{"compound": "hexagonal ordered Ta0.5Nb0.5B2", "space_group": "P6/mmm, no. 191", "method": "DFT (PBEsol)", "ω_log [meV]": 28.8, "clean-limit London penetration depth [nm]": 30, "ξ0 (clean limit) [nm]": 73, "relative spread of the superconducting gap Δk across the Fermi surface [%]": 48, "λ × mean-squared phonon energy [meV²]": 1486}
{"compound": "orthorhombic PtGa", "space_group": "Pnma, no. 62", "method": "DFT (PBEsol)", "ω_log [meV]": 9.7, "clean-limit London penetration depth [nm]": 38, "ξ0 (clean limit) [nm]": 3744, "λ × mean-squared phonon energy [meV²]": 82}
{"compound": "HfTaNb4", "space_group": "P4/mmm", "method": "DFT (PBEsol)", "ω_log [meV]": 12.3, "clean-limit London penetration depth [nm]": 49, "ξ0 (clean limit) [nm]": 10, "relative spread of the superconducting gap Δk across the Fermi surface [%]": 23, "λ × mean-squared phonon energy [meV²]": 359}
{"compound": "rhombohedral PtCu2Be3", "space_group": "R3m, no. 160", "method": "DFT (PBEsol)", "ω_log [meV]": 23.2, "clean-limit London penetration depth [nm]": 37, "ξ0 (clean limit) [nm]": 791, "λ × mean-squared phonon energy [meV²]": 597}
{"compound": "trigonal Ir3Be2Si", "space_group": "P-3m1, no. 164", "method": "r2SCAN meta-GGA", "ω_log [meV]": 23.2, "electron–phonon coupling constant times mean square phonon energy in r2SCAN [meV²]": 167}
{"compound": "hexagonal Hf2BBi", "space_group": "P63/mmc, no. 194", "method": "DFT (PBEsol)", "ω_log [meV]": 13.8, "clean-limit London penetration depth [nm]": 48, "ξ0 (clean limit) [nm]": 1876, "λ × mean-squared phonon energy [meV²]": 287}
{"compound": "cubic Li2AuIn", "space_group": "F-43m, no. 216", "method": "DFT (PBEsol)", "ω_log [meV]": 9.7, "clean-limit London penetration depth [nm]": 32, "ξ0 (clean limit) [nm]": 3426, "λ × mean-squared phonon energy [meV²]": 166}
{"compound": "cubic Ti3HgC", "space_group": "Pm-3m, no. 221", "method": "DFT (PBEsol)", "ω_log [meV]": 20.8, "λ × mean-squared phonon energy [meV²]": 269}